First-principles data

DFT-PBEsol gives trigonal AlN2Y (No. 156) a unit cell volume of 56.34 Å³ and a number of formula units Z of 1.

DFT-r2SCAN gives Ag2Sn (C2/c) a unit cell volume of 238.2 Å³ and a number of atoms in the cell of 12.

DFT-r2SCAN gives hexagonal palladium monotelluride (No. 186) a unit cell volume (4 atoms) of 105.2 Å³.

DFT-r2SCAN predicts that rhombohedral barium titanium sulfide (No. 166) has a unit cell volume (hexagonal axes) of 1040 Å³ and a number of atoms in the cell of 45.